Calculated properties

r2SCAN+rVV10 run on orthorhombic GdCsSiS4 [P212121], 155Gd Mössbauer spectrum finished: Gd IS (vs. SmPd3 source) = 0.56 mm/s, quadrupole coupling eQV_zz at the Gd site = -3.37 mm/s, EFG Vzz (Gd) = -7.65 ×10²¹ V/m², EFG asymmetry (Gd) = 0.81
r2SCAN+rVV10 run on a-HfSiOxNy (Hf:Si = 52:48, O:N = 50:50) (remark: a learned potential made the glass) finished: dielectric constant (electronic part) = 4.66, relative permittivity εr (static) = 15.1
r2SCAN run on orthorhombic NbInB2O6 [Pmn21] finished: EFG Vzz (In) = 3.88 ×10²¹ V/m², EFG asymmetry (In) = 0.82, magnitude of CQ(In) = 72.3 MHz, max. NQR freq. (In) = 11.4 MHz, EFG Vzz (Nb) = -3.07 ×10²¹ V/m², EFG asymmetry (Nb) = 0.13
PET-OMat-S (machine-learned potential) run on cubic ReSTe [F-43m], +1% biaxial strain in the (111) plane finished: strain-induced change in total energy = 2.050 meV per atom, direction-averaged in-plane stress σip (positive for tension) = 1.501 GPa
r2SCAN run on tetragonal Cs3AsF7 [P4/mbm] finished: nearest-neighbour As–F distance = 1.89 Å, nearest-neighbour Cs–F distance = 2.98 Å
r2SCAN with HSE06 band edges run on rosiaite-type CaSb2O6, calcium-site lanthanum, in the growth that favours it most (remark: further charges may be stable) finished: defect formation energy of the +1 charge state for EF at the valence band edge = -3.48 eV
r2SCAN run on tetragonal Al3FeSc4 [P4/mmm] finished: shear modulus G = 37.3 GPa, Young's modulus of elasticity = 97.0 GPa, Poisson ratio (ν) = 0.30, ρ = 3.54 g/cm^3, bulk modulus B = 81.2 GPa, universal anisotropy factor AU = 3.6
r2SCAN+rVV10 run on monoclinic PuSr2NaTe4 [P2/m] finished: electron occupation of the 6d subshell per plutonium atom = 2.1, electron occupation of the 5f subshell per plutonium atom = 5.3, DOS-weighted average of E − E_VBM over occupied Pu 5f states = -0.82 eV, electron occupation of the 5s subshell per tellurium atom = 1.7, DOS-weighted average of E − E_VBM over occupied Te 5s states = -10.17 eV, electron occupation of the 5p subshell per tellurium atom = 5.0